1. BaMg2Sb2 (P-3m1): r2SCAN+rVV10 heat capacity Cv at 50 K 49.0 J/(mol K), heat capacity Cv at 100 K 88.0 J/(mol K), heat capacity Cv at 200 K 112.5 J/(mol K), heat capacity Cv at 298 K 119.0 J/(mol K), heat capacity Cv at 600 K 123.5 J/(mol K), heat capacity Cv at 1000 K 124.0 J/(mol K)
2. Mn3Pt (P4mm): PBEsol+DMFT (remark: not the ground state) Sommerfeld coefficient 69.76 mJ/(mol K²)
3. Ga2MgTi (P4/mmm): PBEsol+DMFT Sommerfeld coefficient 4.336 mJ/(mol K²)
4. Lu5Zr3Co16 (P-43m): r2SCAN, quasi-harmonic to first order, at constant pressure, with the electrons' part, if any r2SCAN isobaric heat capacity at 300 K 595 J/(mol K)
5. Ta4NbW (P4/mmm): PBEsol+DMFT Sommerfeld coefficient 16.434 mJ/(mol K²)
6. Al5C3N (P63/mmc): DFT (r2SCAN) heat capacity Cv at 50 K 7.2 J/(mol K), heat capacity Cv at 100 K 36.9 J/(mol K), heat capacity Cv at 200 K 101.7 J/(mol K), heat capacity Cv at 298 K 145.8 J/(mol K), heat capacity Cv at 600 K 198.0 J/(mol K), heat capacity Cv at 1000 K 214.2 J/(mol K)
7. CuGeRu4Ta2 (P4/mmm), element: Ge: r2SCAN, harmonic, at constant volume molar heat capacity at constant volume at 298 K (harmonic, r²SCAN) 188.0 J/(mol K)
8. amorphous Cu61Si39: DFT (r2SCAN) (remark: a learned potential made the glass; some cells are partly ordered) vibrational contribution to the entropy at 300 K 3.74 k_B per atom, zero-point vibrational energy 37.3 meV per atom